crystal, space group, case, theory, remark, result
La4AsTe3, Cmmm, -, r²SCAN+rVV10, -, mean Bader charge (La) 1.54 e; mean Bader charge (As) -1.88 e; mean Bader charge (Te) -1.42 e
ZrCo₂SiGe, #107, -, DFT-r2SCAN, -, volume 14 Å³/atom
Y₃Pd, #62, -, DFT-r2SCAN, -, volume 28 Å³/atom
ML MoS₂/amorphous Hf₀.₇Ta₀.₃O₂.₁₅ interface, -, -, DFT-r2SCAN, a learned potential made the glass; this method failed its lab check, insulator density 8.324 g/cm³; insulator's optical permittivity 4.123
KCaAlF6, Imma, -, DFT-HSE06, -, computed band gap 9.2 eV
La₂AgGa₃, #69, -, DFT-r2SCAN, -, absorption of a small sphere in water (400 to 700 nm) 19 μm²/μm³; absorption of a small sphere in water (700 to 1350 nm) 7.1 μm²/μm³
CuMgZnTe3, P-1, (001) surface, r²SCAN+rVV10, -, surface energy 0.3 J/m2
Be₂GeSiN₄, #7, substitutional boron impurity at the germanium site, "the study of a defect (r²SCAN, against HSE06's band edges)", -, "defect's formation energy in mid-gap, under the growth that favours it 1.07 eV"
lanthanum zinc titanate, #148, -, DFT-r2SCAN, has imaginary modes, most imaginary phonon frequency -31 cm-1; highest phonon frequency 721 cm-1
Ba₂SrCaTe₄, #10, at 600 K, r²SCAN+rVV10, -, lattice thermal conductivity within one 100 nm grain (a) 1.6 W/(m K); lattice thermal conductivity within one 100 nm grain (b) 1.7 W/(m K); lattice thermal conductivity within one 100 nm grain (c) 1.7 W/(m K)
NbSe₂Cl₂, #2, "chlorine vacancy defect, site 2i at 0.42 0.85 0.22", r²SCAN+rVV10 with HSE06 band edges, -, emission width at 300 K (electron capture at charge +1) 0.22 eV
Y₂Ir₂Ag, #71, -, DFT-r2SCAN, -, phonon-limited resistivity at 300 K 28 μΩ cm
2H-MoS2, P63/mmc, Cl on S's site, DFT-HSE06, -, zero phonon line (hole capture at charge 0) 0.87 eV; relaxation energy (hole capture at charge 0) 0.29 eV; mean phonon energy (hole capture at charge 0) 28 meV; lower bound on the Huang Rhys factor (hole capture at charge 0) 10.2; classical barrier to nonradiative capture (hole capture at charge 0) 0.29 eV; emission peak if radiative (hole capture at charge 0) 0.58 eV
defect chalcopyrite zinc gallium selenide, -, -, DFT-r2SCAN, -, mean on site force constant (Zn) 95 N/m; mean on site force constant (Ga) 157 N/m; mean on site force constant (Se) 134 N/m
AgCoS₂, #166, valence-band holes, r²SCAN + spin-orbit coupling, "The undoped crystal's own electrons and holes change the coefficient by 10 μV/K or more up to 10¹⁹ per cm³ at 600 K and up to 10²⁰ at 900 K, and the second set's often at heavier doping and lower temperature too. Those values, of which some even have their sign reversed, hang on the gap, and on giving electrons and holes the same relaxation time. r2SCAN usually makes a gap too narrow. HSE06 gives these bands a gap of 1.23 eV", Seebeck coefficient at 900 K (doping 1e+18 per cm³) -298 μV/K; Seebeck coefficient at 900 K (doping 1e+19 per cm³) -154 μV/K; Seebeck coefficient at 900 K (doping 1e+20 per cm³) 332 μV/K; Seebeck coefficient at 900 K (doping 1e+21 per cm³) 191 μV/K
(1 1 1)-oriented Mn₃InC surface, #221, "top layer a half-occupied layer of C, then Mn₃In", DFT-r2SCAN, -, surface energy 1.6 J/m2
ordered Hf₀.₇₅Ti₀.₂₅P, #156, -, DFT-r2SCAN, -, permittivity at 633 nm (ε1) -1.9; permittivity at 633 nm (ε2) 20
Pb₂HIO₆, #1, -, DFT-r2SCAN, -, distance to the next valence band 0.20 eV
AgP3Se6, C2, -, r²SCAN and r²SCAN+rVV10, signs depend on the cell's orientation, electrons' part of the Pockels coefficient (r22) -3.36 pm/V; electrons' part of the Pockels coefficient (r41) -1.02 pm/V; electrons' part of the Pockels coefficient (r61) -1.05 pm/V; electrons' part of the Pockels coefficient (r52) -0.95 pm/V; electrons' part of the Pockels coefficient (r43) 0.70 pm/V; electrons' part of the Pockels coefficient (r32) 1.25 pm/V
Ti6Ir5Pt, C2/m, -, DFT-r2SCAN, -, plasma frequency 2.88 eV; rms Fermi velocity 2.90 ×10⁵ m/s; resistivity times mean free path 19.6 ×10⁻¹⁶ Ω m²; lowest plasma frequency 2.55 eV; highest plasma frequency 3.25 eV; resistivity times mean free path along best axis 16.9 ×10⁻¹⁶ Ω m²
MgCdSi₂Sb₂As₂, #5, -, DFT-PBEsol, -, mean electron mass 0.08 m_e
Au₃Zn₂Al, #65, -, DFT-r2SCAN, -, computed band gap with spin-orbit coupling 0.00 eV
CaHfZn₂, #123, -, DFT-r2SCAN, -, mean interband ε2 from 800 to 2500 nm 23
TlAg₃Br₂Cl₆, #12, -, DFT-HSE06, -, computed band gap 0.5 eV